* melt-quenched amorphous Zn₂₆.₆Sn₈.₃In₄.₈Ga₃.₉O₅₆.₃: r2SCAN+rVV10 (remark: a learned potential made the glass) mass per unit volume 5.979 g/cc, modulus of elasticity in tension 106.982 GPa, avg. CN of cations 4.744, mean bond length 2.023 Å, formation energy per atom (E_form) -1.674 eV per atom
* amorphous Ge39P12Se27S22: r2SCAN+rVV10 (remark: a learned potential made the glass) volumetric mass density 3.94 g/cc
* manganese gallium oxide (MnGa₃O₆) (space group P1̄, triclinic): r2SCAN+U crystal density 5.58 g/cc, energy relative to competing phases 11 meV/atom
* PuOs3B2 (space group P6/mmm): r2SCAN meta-GGA crystal density 17.4 g/cc
* magnesium arsenide (MgAs₄) (space group P4₁2₁2, tetragonal): r2SCAN meta-GGA crystal density 4.60 g/cc, atomisation energy per atom 2.93 eV per atom [observed: density 4.62 g/cm³]
* CaCdFeTaO₆ (space group R3, rhombohedral): r2SCAN+U crystal density 6.84 g/cc, energy relative to competing phases 25 meV/atom
* scandium magnesium nitride (Sc₃MgN) (space group Pm3̄m, cubic): r2SCAN meta-GGA crystal density 3.13 g/cc, energy relative to competing phases -4 meV/atom, atomisation energy per atom 4.62 eV per atom, N(EF) 0.77 per eV per atom
* HfZrCuAgSn₄ (space group Pm, monoclinic), 2/2 superlattice: r2SCAN meta-GGA crystal density 9.196 g/cc, mean distance to the closest neighbouring atom 2.838 Å, unit-cell parameter a 8.339 Å, unit-cell parameter b 4.159 Å, lattice parameter c 9.536 Å, conventional unit cell angle β 90.20 degrees
* ordered Ga₀.₂Al₀.₈Sb (space group Imm2, orthorhombic): r2SCAN+rVV10 crystal density 4.50 g/cc, energy relative to competing phases 1 meV/atom, atomisation energy per atom 3.43 eV per atom
* calcium dicarbide (CaC₂) (space group C2/m, monoclinic): r2SCAN meta-GGA crystal density 2.44 g/cc, energy relative to competing phases 95 meV/atom, atomisation energy per atom 5.91 eV per atom [observed: CaC2 (tetragonal, I4/mmm): density 2.22 g/cm³ (298 K)]
* chromium iridium selenide (Cr₂IrSe₅) (space group Pnma, orthorhombic): r2SCAN+rVV10 crystal density 7.31 g/cc, energy relative to competing phases 60 meV/atom, atomisation energy per atom 4.19 eV per atom, N(EF) 0.28 per eV per atom
* intermetallic NaPdCd₁₀In₂ (space group Ibam, orthorhombic), nonmagnetic calculation: r2SCAN meta-GGA crystal density 7.64 g/cc, atomisation energy per atom 1.60 eV per atom, N(EF) 0.192 per eV per atom